{"formula": "glassy As₂₁Sb₃₂Te₄₇", "xc": "r2SCAN+rVV10", "remark": "a learned potential made the glass", "vibrational entropy at 300 K [k_B per atom]": 5.81, "zero-point energy [meV/atom]": 18.8}